Simulation summary

## BiSbTe4 [P-6m2]
DFT (LDA) results
conventional cell volume: 187.8 Å³
number of formula units Z: 1
volume per atom: 31.30 Å³

## Rb2PbIBr6 [#2]
r2SCAN+rVV10 results
conventional cell volume: 360.6 Å³
number of atoms in the cell: 10

## InCuO [#28]
DFT-PBE results
conventional cell volume (12 atoms): 217.5 Å³
volume per atom: 18.13 Å³

## Hf2TaNbSi2 [#71]
HISS results
conventional cell volume: 211.5 Å³
number of formula units Z: 2

## CdZn4Te5 [I-4m2]
PET-MAD-S 1.6 (machine-learned potential) results
conventional cell volume (20 atoms): 595.3 Å³
volume per atom: 29.77 Å³

## CeHf7O16 [P1]
DFT (r2SCAN) results
conventional cell volume: 275.3 Å³
number of formula units Z: 1

## BaSc2As2 [#139]
PET-MAD-S 1.6 (machine-learned potential) results
conventional cell volume (Z = 2): 267.6 Å³

## Rh2Pt8Zn [#12]
DFT (r2SCAN) results
conventional cell volume (22 atoms): 326.7 Å³

## LaGaO3 [#221]
mBEEF results
conventional cell volume (Z = 1): 58.09 Å³

## Li3MoS3F3 [#146]
DFT (r2SCAN) results
conventional cell volume (hexagonal axes, Z = 3): 457.8 Å³

## YMnSi [#129]
DFT (r2SCAN) results
conventional cell volume: 115.9 Å³
number of atoms in the cell: 6

## CsSmGeSe4 [#19]
vdW-DF3-opt2 results
conventional cell volume: 862.7 Å³
number of atoms in the cell: 28

## K2Na2BeP2 [R-3m]
r2SCAN+rVV10 results
conventional cell volume (hexagonal axes, 21 atoms): 578.8 Å³

## alpha-NiMoO4
r2SCAN+U results
conventional cell volume: 590.4 Å³
number of atoms in the cell: 48

## Hf2ZnAl [#47]
DFT (LDA) results
conventional cell volume (4 atoms): 69.09 Å³
volume per atom: 17.27 Å³

## Sr2ZnCuAs2 [#187]
DFT (r2SCAN) results
conventional cell volume: 139.2 Å³
number of formula units Z: 1
volume per atom: 23.19 Å³